Within DFT (r2SCAN), orthorhombic BaV2WO6 in Amm2 is found to have a conventional cell volume (20 atoms) of 262.0 Å³.
Within r2SCAN+SOC, hexagonal AgTi5 in P-6m2 is found to have a cell volume (6 atoms) of 103.6 Å³.
Within DFT (r2SCAN), orthorhombic LiVPO5 in Aem2 is found to have a volume of the conventional unit cell (32 atoms) of 346.3 Å³.
orthorhombic In2Al2GaP3S3 in Pmm2 was studied in DFT (PBEsol), where its unit-cell volume (11 atoms) equals 251.2 Å³.
cubic Re2CoGa in F-43m was studied in SevenNet-l3i5 (machine-learned potential), where its unit cell volume equals 223.2 Å³, its number of atoms in the cell equals 16 and its volume per atom equals 13.95 Å³.
LaLuSc2O6 in P21/m was studied in DFT (r2SCAN), where its cell volume (20 atoms) equals 253.4 Å³.
Within r2SCAN+rVV10, tetragonal Rb5AgI4 in I4/mmm is found to have a conventional cell volume of 964.6 Å³ and a number of atoms in the cell of 20.
orthorhombic Hf2SnGeO8 in Pmmm was studied in DFT (PBEsol), where its unit cell volume (24 atoms) equals 278.5 Å³.